Simulation summary

Formula & Space group & Functional & Result \\
\hline
CuAmW2O8 & P-1 & DFT (r2SCAN) & magnitude of the Am spin magnetic moment with spin-orbit coupling 5.24 μB \\
Ba2TiSnS6 & Fm-3m & DFT (LDA) & formation energy from the elements -1.44 eV/atom \\
MoTeSe & Pmn2_1 & DFT (LDA) & cell volume per atom 20.6 Å^3/atom \\
LaCoGeN & P4/nmm & DFT (r2SCAN) & bulk modulus 145 GPa \\